Simulation summary

Compound  Space group  Theory  Result
MnScTi4Se12  P-31m, No. 162  r2SCAN+rVV10  mass density 5.19 g/cm³; energy relative to competing phases 38 meV/atom; atomization energy per atom 4.54 eV/atom; DOS at the Fermi level 0.17 per eV per atom
NaGdMo2O8  I-4  DFT (r2SCAN)  E_hull 0.0 meV/atom; atomization energy per atom 5.86 eV/atom; mass density 5.38 g/cm³